Computed values

PBE0 predicts that Sr2BeSi2O7 (P-42_1m) has a PBE0 band gap of 7.55 eV.